Calculated properties

| crystal | space group | system | functional | remark | result | experimental value |
|---|---|---|---|---|---|---|
| Fe$_{4}$IrAl$_{5}$ | Pmmm, No. 47 | - | r2SCAN | - | shear modulus of elasticity 89.3 GPa; Young's modulus of elasticity 223 GPa; Poisson's ratio 0.25; ρ 7.24 g/cc; incompressibility K 141 GPa; A$_{U}$ 2.3 | - |
| Mg$_{2}$Si$_{2}$As$_{3}$P | C2, No. 5 | Ag-for-Mg substitution | the study of a defect (r²SCAN, along one configuration coordinate) | - | defect luminescence FWHM at 300 K 0.20 eV; defect Huang-Rhys factor S 3.4 | - |
| Au$_{2}$InAlTe$_{4}$ | I$\bar{4}$, No. 82 | - | r²SCAN+rVV10 | - | formation energy relative to the convex hull 46 meV/atom; cohesive energy per atom 3.27 eV/atom; ρ 6.98 g/cc; spin-orbit-corrected formation energy per atom -0.256 eV/atom | - |
| chalcopyrite GaAlAs$_{2}$ | - | - | r2SCAN | - | net magnetic moment μ 0.00 Bohr magnetons per atom | - |
| BaGaTaO$_{5}$ | C2/c, No. 15 | free holes | r²SCAN + spin-orbit coupling | - | 600 K Seebeck coefficient when doped to 1e+18 carriers per cubic centimeter 782 uV/K; 600 K Seebeck coefficient when doped to 1e+19 carriers per cubic centimeter 584 uV/K; 600 K Seebeck coefficient when doped to 1e+20 carriers per cubic centimeter 386 uV/K; 600 K Seebeck coefficient when doped to 1e+21 carriers per cubic centimeter 192 uV/K | - |
| ThSi2-type barium digermanide | I4$_{1}$/amd, No. 141 | r2SCAN-optimized structure | HSE06 | - | calculated band-gap energy 0.00 eV | BaGe2 (orthorhombic, Pnma): band gap 1.0 eV |
| MgCd2ZnTe4 | I-4 | - | r²SCAN+rVV10 | - | formation energy -0.64 eV/atom | - |
| BaRuInGa$_{2}$ | P4/mmm, No. 123 | - | r2SCAN | - | ε″ (interband, 3 eV) 17; ε″ (interband, 5 eV) 5.5 | - |
| delafossite copper gallium oxide | - | - | HSE06 | doubtful: it includes the strain energy of another functional's geometry | energy relative to the P63/mmc phase -0.04 meV/atom | - |
| potassium hexafluorotantalate | P4$_{2}$/mcm, No. 132 | in the AgTaF$_{6}$ lattice | GW (G₀W₀@HSE06) | - | calculated smallest direct gap 11.49 eV | - |
| NbAlB | Cmcm | - | r2SCAN | - | mean imaginary dielectric constant ε₂ due to interband transitions at wavelengths of 800 to 2500 nm 14 | - |
| silica | P3$_{2}$21, No. 154 | H$_{\mathrm{i}}$ diffusion, α-quartz, singly positive | r2SCAN | - | migration energy barrier along the [0 0 1] direction 0.31 eV; upper bound to the energy barrier for migration in three dimensions 0.66 eV | - |
| magnesium telluride | R$\bar{3}$m, No. 166 | 2D sheet, 2-layer | PET-MAD-S 1.6+D3(BJ) (machine-learned potential) | - | cleavage energy E$_{cl}$ 0.20 J m⁻² | - |
| YCuS2 | P-421m | - | r2SCAN | - | mean Bader effective charge Q$_{B}$ of Y 2.03 e; mean Bader effective charge Q$_{B}$ of Cu 0.48 e; mean Bader effective charge Q$_{B}$ of S -1.26 e | - |
| Sr$_{3}$Lu$_{4}$O$_{9}$ | R32, No. 155 | electrons in the conduction band | HSE06 + spin-orbit coupling | - | max. power factor/τ (T = 300 K) 2.7 ×10¹⁰ W/(m K² s); max. power factor/τ (T = 600 K) 7.2 ×10¹⁰ W/(m K² s); max. power factor/τ (T = 900 K) 12 ×10¹⁰ W/(m K² s) | - |
| CaMgIn$_{5}$ | P4/mmm, No. 123 | - | r2SCAN | - | EFG tensor eigenvalue V$_{zz}$ for Ca -0.69 ×10²¹ V/m²; (V$_{xx}$ − V$_{yy}$)/V$_{zz}$ at the Ca site 0.00; size of the Ca NMR quadrupolar coupling C$_{Q}$ 0.679 MHz; max. NQR freq. (Ca) 0.145 MHz; EFG tensor eigenvalue V$_{zz}$ for Mg -0.20 ×10²¹ V/m²; (V$_{xx}$ − V$_{yy}$)/V$_{zz}$ at the Mg site 0.00 | - |
| KLaTe$_{2}$ | R$\bar{3}$m, No. 166 | K self-interstitial | r²SCAN+rVV10 with HSE06 band edges | - | charge-state transition level (+1/0) referenced to the VBM 2.14 eV; charge-state transition level (+1/0) under the CBM 0.06 eV | - |
| TiFeNiSi$_{2}$ | I$\bar{4}$m2, No. 119 | - | MACE-MPA-0 (machine-learned potential) | - | softest optical mode frequency at q = 0 (negative if unstable) 149.7 cm-1 | - |
| ScMgGa | P6$_{3}$/mmc, No. 194 | - | r2SCAN | - | formation energy -0.43 eV/atom | - |
| Th2PuS3 | C2/m | - | r2SCAN | - | mean Bader effective charge Q$_{B}$ of Th 1.79 e; mean Bader effective charge Q$_{B}$ of Pu 1.38 e; mean Bader effective charge Q$_{B}$ of S -1.65 e | - |
| α-Al(100) grown on tetragonal ZnGeP$_{2}$(110), lattice match 2 | - | - | r²SCAN+rVV10 | - | shortest interatomic distance across the interface 2.41 Å; interfacial dipole -0.540 eV | - |
| BaPtIn2Ge | I4mm | - | r2SCAN | - | reflectance at 450 nm 54 %; reflectance at 550 nm 58 %; reflectance at 633 nm 54 %; reflectance at 650 nm 54 % | - |
| Ti4Mn3Co | Pmmm | - | r2SCAN | - | ε″ (interband, 3 eV) 19; ε″ (interband, 5 eV) 10 | - |
| Na$_{2}$MnSb$_{2}$S$_{6}$ | C2/m, No. 12 | - | r2SCAN | - | atomic volume 22.8 Å^3/atom | - |